Computed values

With r2SCAN, we obtain for ScHf₃N (Pmn2₁) a DOS at the Fermi level (SOC included) of 0.68 per eV per atom and a SOC-corrected cohesive energy of 6.18 eV atom⁻¹.

With HSE06, we obtain for AgAl₅Se₈ (P4̄2m) a calculated band-gap energy of 2.25 eV.

Calculations on MnPd₄Al (C2/m) with r²SCAN with spin–orbit coupling yield a MAE per unit volume of 0.21 MJ/m³ and an anisotropy energy E_ani of 0.11 meV per magnetic atom.

With r2SCAN, we obtain for Dy₁₁Ni₄In₉ (Cmmm) a number of electrons in occupied 5d states per Dy atom of 2.2, a normalized first moment of the occupied Dy 5d projected density of states about EF of -2.10 eV, a number of electrons in occupied 3d states per Ni atom of 8.9, a normalized first moment of the occupied Ni 3d projected density of states about EF of -1.96 eV, a number of electrons in occupied 5s states per In atom of 1.1 and a normalized first moment of the occupied In 5s projected density of states about EF of -5.94 eV.

With r2SCAN, we obtain for Ni₂Pt₃Cu₃ (Immm) a DOS at the Fermi level (SOC included) of 0.77 per eV per atom and a SOC-corrected cohesive energy of 4.63 eV atom⁻¹.

With r2SCAN, we obtain for CsPtIO₆ (P312) an energy above the ground-state hull of 3 meV per atom, a crystal binding energy relative to isolated atoms of 3.52 eV atom⁻¹, a density ρ of 5.71 g/cm^3 and a DFT+SOC formation energy of -0.777 eV atom⁻¹.

With r²SCAN with spin–orbit coupling, we obtain for valence-band holes in Cu₂HgSnTeSe₃ (Cm) (remark: The undoped crystal's own electrons and holes change the coefficient by 10 μV/K or more up to 10²⁰ per cm³ at 300 K, up to 10²⁰ at 600 K and up to 10²⁰ at 900 K, and the second set's often at heavier doping and lower temperature too. Those values, of which some even have their sign reversed, hang on the overlap, and on giving electrons and holes the same relaxation time. r2SCAN can close a real gap) a Seebeck coefficient at 600 K and a carrier concentration of 1e+18 cm⁻³ of -39 μV K⁻¹, a Seebeck coefficient at 600 K and a carrier concentration of 1e+19 cm⁻³ of -23 μV K⁻¹, a Seebeck coefficient at 600 K and a carrier concentration of 1e+20 cm⁻³ of 104 μV K⁻¹ and a Seebeck coefficient at 600 K and a carrier concentration of 1e+21 cm⁻³ of 100 μV K⁻¹.

Calculations on the point defect B_Si in Ag₂SiO₃ (silver metasilicate) (P2₁2₁2₁) (reservoirs: phases into which the host would decompose) with r²SCAN with HSE06 band edges yield an energy of defect formation with the Fermi level at the gap centre of 0.63 eV.

With r2SCAN, we obtain for Ba2CaCu2ZnO6 (P4/mmm) a Néel transition temperature of 210 K, a MFA critical temperature Tc of 379 K, a Curie-Weiss temperature θCW of -323 K, a bandwidth of spin-wave excitations of 545 meV, a spin-wave velocity vsw (maximum) of 150 km s⁻¹ and a minimum magnon velocity v_min of 5.2 km s⁻¹.

With r2SCAN, we obtain for MgPd₃Cu₂ (P3̄m1) ((101̄0) in-plane biaxial strain of +3%) an average volume per atom of 14.3 Å3/atom.

Calculations on Mg₃Cu (Pnma) with r2SCAN yield a distance between the nearest magnesium and copper atoms of 2.65 Å.

With r2SCAN, we obtain for cubic perovskite CsYbF₃ a Vzz at the Cs nucleus of 0.00 ×10²¹ V/m², a Vzz at the Yb nucleus of 0.00 ×10²¹ V/m², a Vzz at the F nucleus of 1.63 ×10²¹ V/m² and an EFG asymmetry parameter η at the F site of 0.00.

Calculations on MnSe (manganese selenide) (Amm2) with r2SCAN yield an energy above the ground-state hull of 114 meV per atom, a crystal binding energy relative to isolated atoms of 3.71 eV atom⁻¹ and a density ρ of 4.67 g/cm^3. As measured, MnSe (Fm-3m) has a density of 5.55 g/cm³ (288 K). As measured, MnSe (α, Fm-3m) has a cohesive energy of 697.5 kJ/mol, or 3.615 eV per atom (298 K, mass spectrometry).

With PBEsol, we obtain for Cd₃Hg₃SSe₅ (Cm) an average volume per atom of 27.9 Å3/atom.

Calculations on Na3Sr2YbBi3 (Amm2) with HSE06 yield a calculated band-gap energy of 0.70 eV.

With HSE06, we obtain for MgZnS₂ (Pna2₁) (+1% biaxial (001) strain at constant perpendicular cell length) a calculated direct gap Eg,dir of 3.901 eV.

Calculations on MgIn₅Ga₂ (I4/mmm) with r2SCAN yield an interband imaginary permittivity ε″ at 0.5 eV of 191, an interband imaginary permittivity ε″ at 0.75 eV of 91, an interband imaginary permittivity ε″ at 1 eV of 50, an interband imaginary permittivity ε″ at 1.25 eV of 34, an interband imaginary permittivity ε″ at 1.5 eV of 22 and an interband imaginary permittivity ε″ at 2 eV of 17.

With r2SCAN, we obtain for Sr₂NiN₂ (I4/mmm) a K0 of 77 GPa.

Calculations on Ac₂FeRhO₆ (P2₁/c) with r²SCAN+U yield an electron effective mass m* of 1.90 m₀.

Calculations on In2CO (R-3m) with BEEF-vdW yield an E_form of -0.03 eV atom⁻¹.

Calculations on (NO)(SO₂)(BF₄) (P1) with HSE06 yield a calculated direct band gap of 3.57 eV.

With r²SCAN with HSE06 band edges, we obtain for the point defect V_Ru in FeSi-type RuGe (in the growth regime where the defect forms most readily) an energy of defect formation with the Fermi level at the gap centre of 0.58 eV.

With r2SCAN, we obtain for CoCuAl (I4mm) (uniaxial strain ∥ [100]: +1.5%) an average volume per atom of 11.6 Å3/atom.

With r2SCAN, we obtain for the neutral point defect V_Al (next to 2 As and 2 Sb) in In₃Al₃As₂Sb₄ (Cm) (cell size N_atoms = 36) a mean outward relaxation of the nearest neighbours around the defect of -0.149 Å and a largest displacement of a host atom of 0.590 Å.

Calculations on C₂₆H₃₄Br₂N₂ (P1̄) with r²SCAN+rVV10 yield an electron density-of-states effective mass of 5.7 m₀, an effective density of states in the conduction band at room temperature of 3.4e+20 cm^-3, an energy separation between the two lowest conduction bands of 0.02 eV, a DOS effective mass m*_DOS (holes) of 19 m₀, an effective density of states for holes at room temperature of 2.1e+21 cm^-3 and a splitting of the top two valence bands of 0.09 eV.

With r2SCAN, we obtain for Mg₄PdPt (C2/m) a number of electrons in occupied 4d states per Pd atom of 9.7, a normalized first moment of the occupied Pd 4d projected density of states about EF of -3.21 eV, a number of electrons in occupied 5d states per Pt atom of 9.5 and a normalized first moment of the occupied Pt 5d projected density of states about EF of -3.34 eV.

With r²SCAN+rVV10, we obtain for Li₂CeP₂ (P3̄m1) a K0 of 59 GPa.

With r2SCAN, we obtain for Ca4AsPO (I4mm) (remark: signs depend on the cell's orientation) a frequency-doubling coefficient d33 of 1.97 pm/V and a frequency-doubling coefficient d31 of -0.92 pm/V.

Calculations on Sc₂CrFe₅B₂ (P42₁2) with r2SCAN yield a maximum local spin magnetic moment μ_spin within a sphere of 2.46 Bohr magnetons and an energy change from the most favourable altermagnetic order to the most favourable competing order of -19 meV per magnetic atom.

With PBEsol, we obtain for Ga5NP3As (Imm2) a K0 of 93 GPa.

Calculations on Y₂MgRh₃Ge₄ (P4̄m2) with r2SCAN yield an interband imaginary permittivity ε″ at 3 eV of 9.5 and an interband imaginary permittivity ε″ at 5 eV of 7.9.

With r²SCAN+rVV10, we obtain for ZrAt2Cl (Cmcm) a mean Bader atomic volume of zirconium of 15.2 Å^3, a mean Bader atomic volume of astatine of 49.9 Å^3 and a mean Bader atomic volume of chlorine of 31.0 Å^3.